DFT results

Task: estimate the HSE06 result for the (001) surface of LaAsO4 (I41/a) (ending in 2 O over LaAs, from the bulk band edges).
Answer: E_vac − E_CBM 1.99 eV

Task: estimate the r2SCAN+rVV10 result for trigonal Ba2P8Y9 (P-3m1, no. 164).
Answer: V/N 26.8 Å3/atom

Q: What does r2SCAN give for hexagonal TeTi (P63/mmc, no. 194)?
A: The density of states at the Fermi energy including spin-orbit interaction is 0.47 per eV per atom.

Task: estimate the r2SCAN+U result for orthorhombic CoO3Te (Pnma, no. 62) (at 600 K).
Answer: wavenumber below which modes carry 50% of the heat in a polycrystal with 100 nm grains 66 cm^-1 and wavenumber below which modes carry 90% of the heat in a polycrystal with 100 nm grains 304 cm^-1

Task: estimate the r2SCAN result for a single Al ↔ In site swap in monoclinic AlIn3N4 (Cm, no. 8) (charge: 0).
Answer: formation energy of a close antisite pair -0.70 eV

Task: estimate the r2SCAN result for orthorhombic NiTa2 (Fmmm, no. 69).
Answer: min. optical phonon freq. at Γ (imag. as negative) 88.13 cm^-1

Q: What does HSE06 give for Sr3Ca4Sn3N2 (Cmmm)?
A: The theoretical band-gap energy is 0.00 eV.

Q: What does r2SCAN+U give for rhombohedral CoF6Zn2 (R3, no. 146)?
A: The average QTAIM atomic volume of Zn is 8.8 Å³, the average QTAIM atomic volume of Co is 9.3 Å³ and the average QTAIM atomic volume of F is 13.9 Å³.

Task: estimate the LAK result for tetragonal AlMg2Pd (P4/mmm, no. 123) (-3.6% uniaxial strain along [100]).
Answer: V/N 17.2 Å3/atom

Task: estimate the r2SCAN result for orthorhombic ScY2Zn (Imm2, no. 44).
Answer: shear modulus μ 35.7 GPa, Young's modulus E 87.4 GPa, Poisson ratio (ν) 0.23, crystal density 4.65 g/cm³, bulk modulus of elasticity 53.0 GPa and universal anisotropy factor AU 0.11

Q: What does r2SCAN give for hexagonal AuGaMn4N2 (P-6m2, no. 187)?
A: The electric field gradient Vzz at Ga is -11.1 ×10²¹ V/m², the ηQ(Ga) is 0.19, the absolute value of the nuclear quadrupole coupling constant of gallium is 45.8 MHz, the maximum gallium nuclear quadrupole resonance (NQR) frequency is 23.1 MHz and the electric field gradient Vzz at N is 0.51 ×10²¹ V/m².

Task: estimate the r2SCAN result for rhombohedral ClCu3S3Te (R3m, no. 160).
Answer: ratio of bulk modulus to shear modulus 3.45, longitudinal wave velocity 4.23 km s⁻¹, shear wave velocity 1.94 km s⁻¹, mean sound speed 2.18 km s⁻¹, Debye temperature (ΘD) 239 K and amorphous limit of the lattice thermal conductivity 0.61 W/(m K)